Crystal  Space group  Functional  Result
hexagonal SnAuPr  P63/mmc  DFT (r2SCAN)  mean Bader basin volume (Pr) 22.0 Å³; mean Bader basin volume (Au) 28.1 Å³; mean Bader basin volume (Sn) 27.9 Å³
rhombohedral BiAu3  R-3m  DFT (r2SCAN)  mean Bader basin volume (Au) 19.8 Å³; mean Bader basin volume (Bi) 25.1 Å³
V3K2O8 fresnoite  -  r2SCAN+U  mean Bader basin volume (K) 20.6 Å³; mean Bader basin volume (V) 7.9 Å³; mean Bader basin volume (O) 17.9 Å³
trigonal Au2YBaSb2  P-3m1  r2SCAN+rVV10  mean Bader basin volume (Ba) 28.4 Å³; mean Bader basin volume (Y) 16.0 Å³; mean Bader basin volume (Au) 28.3 Å³; mean Bader basin volume (Sb) 31.2 Å³
RuRh2PtGa4  R-3m  DFT (r2SCAN)  mean Bader basin volume (Ru) 16.5 Å³; mean Bader basin volume (Rh) 16.1 Å³; mean Bader basin volume (Pt) 18.6 Å³; mean Bader basin volume (Ga) 10.8 Å³
rhombohedral Ba4GeSi  R-3m  DFT (r2SCAN)  mean Bader basin volume (Ba) 35.3 Å³; mean Bader basin volume (Ge) 57.8 Å³; mean Bader basin volume (Si) 57.4 Å³
hexagonal InTi4GeC2  P-6m2  DFT (r2SCAN)  mean Bader basin volume (Ti) 9.7 Å³; mean Bader basin volume (In) 25.5 Å³; mean Bader basin volume (Ge) 21.9 Å³; mean Bader basin volume (C) 13.4 Å³
orthorhombic Zr5Mg3  Cmmm  DFT (r2SCAN)  mean Bader basin volume (Mg) 8.4 Å³; mean Bader basin volume (Zr) 30.8 Å³
orthorhombic BiAu3La  Cmcm  DFT (r2SCAN)  mean Bader basin volume (La) 21.8 Å³; mean Bader basin volume (Au) 24.8 Å³; mean Bader basin volume (Bi) 25.6 Å³
Sr3Ir2Sb3  Cmcm  r2SCAN+rVV10  mean Bader basin volume (Sr) 19.6 Å³; mean Bader basin volume (Ir) 28.9 Å³; mean Bader basin volume (Sb) 31.2 Å³
monoclinic calcium triphosphide  C2/m  DFT (r2SCAN)  mean Bader basin volume (Ca) 14.1 Å³; mean Bader basin volume (P) 22.7 Å³
SrPuI4  C2/m  r2SCAN+rVV10  mean Bader basin volume (Sr) 20.3 Å³; mean Bader basin volume (Pu) 25.8 Å³; mean Bader basin volume (I) 53.3 Å³
CaHf4Se8  R-3m  r2SCAN+rVV10  mean Bader basin volume (Ca) 13.4 Å³; mean Bader basin volume (Hf) 13.4 Å³; mean Bader basin volume (Se) 32.8 Å³
monoclinic NpRb2CsBr6  P21/c  r2SCAN+U  mean Bader basin volume (Cs) 40.0 Å³; mean Bader basin volume (Rb) 30.7 Å³; mean Bader basin volume (Np) 22.2 Å³; mean Bader basin volume (Br) 46.1 Å³
tetragonal Rh5V4Mg  P4/mmm  DFT (r2SCAN)  mean Bader basin volume (Mg) 5.3 Å³; mean Bader basin volume (V) 9.7 Å³; mean Bader basin volume (Rh) 18.9 Å³
monoclinic CeSr2NaS4  P2/m  r2SCAN+rVV10  mean Bader basin volume (Na) 9.4 Å³; mean Bader basin volume (Sr) 18.6 Å³; mean Bader basin volume (Ce) 20.7 Å³; mean Bader basin volume (S) 34.6 Å³
monoclinic AuKBr4  P21/c  r2SCAN+rVV10  mean Bader basin volume (K) 21.5 Å³; mean Bader basin volume (Au) 22.5 Å³; mean Bader basin volume (Br) 35.6 Å³
orthorhombic technetium tetrachloride  Pbca  r2SCAN+rVV10  mean Bader basin volume (Tc) 12.5 Å³; mean Bader basin volume (Cl) 27.2 Å³
LaPtAgAl5  Imm2  DFT (r2SCAN)  mean Bader basin volume (La) 22.9 Å³; mean Bader basin volume (Pt) 37.4 Å³; mean Bader basin volume (Ag) 30.2 Å³; mean Bader basin volume (Al) 12.3 Å³
monoclinic AgSeBr4  C2/c  r2SCAN+rVV10  mean Bader basin volume (Ag) 19.3 Å³; mean Bader basin volume (Se) 20.2 Å³; mean Bader basin volume (Br) 33.0 Å³
SrCoRhGe2  I-4m2  DFT (r2SCAN)  mean Bader basin volume (Sr) 17.8 Å³; mean Bader basin volume (Co) 14.5 Å³; mean Bader basin volume (Rh) 19.9 Å³; mean Bader basin volume (Ge) 19.8 Å³
monoclinic indium(III) chloride  C2/m  r2SCAN+rVV10  mean Bader basin volume (In) 13.5 Å³; mean Bader basin volume (Cl) 30.4 Å³
tetragonal PdRh4Nb5  P4/mmm  DFT (r2SCAN)  mean Bader basin volume (Nb) 13.8 Å³; mean Bader basin volume (Rh) 17.5 Å³; mean Bader basin volume (Pd) 18.2 Å³
rhombohedral Zn3PdCa2  R-3m  DFT (r2SCAN)  mean Bader basin volume (Ca) 14.2 Å³; mean Bader basin volume (Pd) 25.4 Å³; mean Bader basin volume (Zn) 20.4 Å³
Y3Rh2Ge4  C2/m  DFT (r2SCAN)  mean Bader basin volume (Y) 15.7 Å³; mean Bader basin volume (Rh) 20.5 Å³; mean Bader basin volume (Ge) 22.4 Å³
triclinic Ag2BaGeSeS3  P1  r2SCAN+rVV10  mean Bader basin volume (Ag) 21.4 Å³; mean Bader basin volume (Ba) 26.3 Å³; mean Bader basin volume (Ge) 13.0 Å³; mean Bader basin volume (Se) 29.8 Å³; mean Bader basin volume (S) 26.9 Å³
monoclinic InIr2Y2  C2/c  DFT (r2SCAN)  mean Bader basin volume (Y) 15.6 Å³; mean Bader basin volume (Ir) 27.4 Å³; mean Bader basin volume (In) 22.5 Å³
CsLaW2O8  C2/c  DFT (r2SCAN)  mean Bader basin volume (Cs) 30.2 Å³; mean Bader basin volume (La) 18.2 Å³; mean Bader basin volume (W) 9.3 Å³; mean Bader basin volume (O) 13.8 Å³
orthorhombic RhBa4O2  Cmcm  r2SCAN+rVV10  mean Bader basin volume (Ba) 27.7 Å³; mean Bader basin volume (Rh) 35.3 Å³; mean Bader basin volume (O) 17.2 Å³
tetragonal Au2CuGeSe4  I-4  DFT (r2SCAN)  mean Bader basin volume (Cu) 14.9 Å³; mean Bader basin volume (Au) 25.9 Å³; mean Bader basin volume (Ge) 17.0 Å³; mean Bader basin volume (Se) 26.4 Å³
rhombohedral ZnPbRb2I6  R3  r2SCAN+rVV10  mean Bader basin volume (Rb) 31.5 Å³; mean Bader basin volume (Pb) 27.9 Å³; mean Bader basin volume (Zn) 17.4 Å³; mean Bader basin volume (I) 55.1 Å³
rhombohedral Sn2InLiCl6  R3  r2SCAN+rVV10  mean Bader basin volume (Li) 3.8 Å³; mean Bader basin volume (In) 33.0 Å³; mean Bader basin volume (Sn) 23.7 Å³; mean Bader basin volume (Cl) 32.6 Å³